First-principles data

| compound | symmetry | theory | result |
|---|---|---|---|
| GaB2P3 | P3m1 | SevenNet-0 (machine-learned potential) | conventional cell volume (Z = 1) 84.86 Å³ |
| YScGa2 | Amm2 | HSE06 | conventional cell volume 177.1 Å³; number of atoms in the cell 8 |
| Y2AgAl3 | Cm | PBEsol | conventional cell volume (12 atoms) 249.7 Å³; volume per atom 20.81 Å³ |
| LiSc6Mg | P-6m2 | PBE | conventional cell volume (Z = 1) 190.6 Å³ |
| Si₃W | Cmcm | r2SCAN | conventional cell volume 226.2 Å³; number of atoms in the cell 16 |
| KSeTl | Pnma | r2SCAN+rVV10 | conventional cell volume 390.8 Å³; number of atoms in the cell 12 |
| MoS₂Se₆Sn₃ | P3m1 | rev-vdW-DF2 | conventional cell volume 278.2 Å³; number of formula units Z 1 |
| AcLuS₃ | Cmcm | OFR2 | conventional cell volume 480.9 Å³; number of atoms in the cell 20 |
| PdPtZnZr | Imm2 | HSE06 | conventional cell volume 131.5 Å³; number of atoms in the cell 8 |
| Li5PS | P4/mmm | rev-vdW-DF2 | conventional cell volume (7 atoms) 98.90 Å³ |
| spinel GeN₄Sn₂ | - | r2SCAN | conventional cell volume 673.1 Å³; number of formula units Z 8 |
| CsHg | R-3m | r2SCAN+rVV10 | conventional cell volume (hexagonal axes, 12 atoms) 657.8 Å³ |
| ordered Hf₀.₂₅Ti₀.₇₅ | P6₃/mmc | r2SCAN | conventional cell volume (8 atoms) 148.7 Å³; volume per atom 18.59 Å³ |
| NbRu₂Ti | Fm-3m | PET-OMAD-S (machine-learned potential) | conventional cell volume (Z = 4) 237.5 Å³; volume per atom 14.84 Å³ |
| F₄RbTl | Pbcm | r2SCAN | conventional cell volume 435.4 Å³; number of formula units Z 4 |
| In₂LaLuO₆ | R32 | PBEsol | conventional cell volume (hexagonal axes) 402.9 Å³; number of formula units Z 3 |
| O₆TiW₂ | Pnnm | r2SCAN+U | conventional cell volume (18 atoms) 202.5 Å³; volume per atom 11.25 Å³ |
| LaP₂PdRh | P4/nmm | r2SCAN | conventional cell volume (10 atoms) 174.7 Å³ |
| ordered NpAs₀.₅P₀.₅ | P4/mmm | PBEsol | conventional cell volume 77.47 Å³; number of atoms in the cell 4 |
| Ag3NiSbO5 | C2/m | r2SCAN | conventional cell volume (Z = 4) 539.2 Å³ |
| BrMgO₆Tl | P-31c | r2SCAN-L | conventional cell volume (18 atoms) 210.8 Å³ |
| N₄Ta₂TiV | P4mm | r2SCAN+rVV10 | conventional cell volume (8 atoms) 79.32 Å³; volume per atom 9.915 Å³ |
| Be4TeSe3 | P-43m | rSCAN | conventional cell volume 147.8 Å³; number of atoms in the cell 8 |
| MgO₄Sc₂ | R3m | rigid-ion Morse (force field) | conventional cell volume (hexagonal axes, 21 atoms) 263.1 Å³ |